Q: What does DFT-r2SCAN give for CoLi3Ni4O8 (C2/m)?
A: The volume of the unit cell (Z = 2) is 270.1 Å³.

Task: estimate the DFT-r2SCAN result for CPrRe2Si (Cmcm).
Answer: volume of the unit cell 323.2 Å³, number of atoms in the cell 20 and volume per atom 16.16 Å³

Task: estimate the DFT-r2SCAN result for AgScSe2 (R3m).
Answer: volume of the unit cell (hexagonal axes, 12 atoms) 285.5 Å³

Task: estimate the r2SCAN+rVV10 result for C7H5CuN3O2 (Pnma).
Answer: volume of the unit cell 742.3 Å³ and number of formula units Z 4

Q: What does DFT-r2SCAN give for GaSb3Zr2 (P-4m2)?
A: The volume of the unit cell (Z = 1) is 135.7 Å³ and the volume per atom is 22.61 Å³.

Task: estimate the DFT-PBEsol result for AlCu (P4/mmm).
Answer: volume of the unit cell (Z = 1) 26.07 Å³

Task: estimate the DFT-r2SCAN result for EuLa2O5Zn (I4/mcm).
Answer: volume of the unit cell 529.6 Å³ and number of atoms in the cell 36

Q: What does DFT-r2SCAN give for Zr8In4CN3 (P-3m1)?
A: The volume of the unit cell (16 atoms) is 283.5 Å³.

Task: estimate the DFT-PBE result for bct Sn (I4/mmm) (remark: doubtful).
Answer: volume of the unit cell 55.59 Å³ and number of atoms in the cell 2

Q: What does PBE+D3(BJ) give for zinc silicon nitride (P-6m2)?
A: The volume of the unit cell (4 atoms) is 46.12 Å³.

Task: estimate the DFT-r2SCAN result for AsNaNi (P4/nmm).
Answer: volume of the unit cell 106.8 Å³, number of formula units Z 2 and volume per atom 17.80 Å³

Q: What does DFT-r2SCAN give for GeMgSe2 (P-3m1)?
A: The volume of the unit cell (Z = 1) is 87.60 Å³ and the volume per atom is 21.90 Å³.

Q: What does DFT-PBEsol give for Hg4MgS7Zn2 (Imm2)?
A: The volume of the unit cell is 647.9 Å³ and the number of formula units Z is 2.

Task: estimate the SevenNet-0 (machine-learned potential) result for Mg2Si (Fm-3m).
Answer: volume of the unit cell 257.7 Å³ and number of formula units Z 4

Q: What does DFT-HSE06 give for In3Sc (Fm-3m)?
A: The volume of the unit cell is 393.9 Å³, the number of atoms in the cell is 16 and the volume per atom is 24.62 Å³.

Q: What does r2SCAN+rVV10 give for Cs2Te5 (Cmcm)?
A: The volume of the unit cell (Z = 4) is 1168 Å³ and the volume per atom is 41.72 Å³.

Q: What does DFT-PBEsol give for PdPt5Yb2 (I4/mmm)?
A: The volume of the unit cell is 263.5 Å³ and the number of atoms in the cell is 16.

Task: estimate the DFT (LDA) result for BGaIn4Sb6 (Cm).
Answer: volume of the unit cell (24 atoms) 712.4 Å³

Task: estimate the DFT-PBEsol result for Cu2Nb2S5Se (Cm).
Answer: volume of the unit cell 325.8 Å³ and number of atoms in the cell 20

Q: What does MACE-MPA-0 (machine-learned potential) give for In2CoNi9 (P4/mmm)?
A: The volume of the unit cell is 148.1 Å³ and the number of atoms in the cell is 12.

Q: What does MS-B86bl give for InTe (Fm-3m)?
A: The volume of the unit cell is 240.7 Å³ and the number of formula units Z is 4.

Task: estimate the r2SCAN+D3(BJ) result for InSbSe3 (Cmc21).
Answer: volume of the unit cell 533.6 Å³ and number of formula units Z 4

Task: estimate the DFT-r2SCAN result for Cr3Pd2 (Fmmm).
Answer: volume of the unit cell (20 atoms) 257.1 Å³

Q: What does DFT-r2SCAN give for AlB2-type ZrB2 (P6/mmm)?
A: The volume of the unit cell (Z = 1) is 30.85 Å³.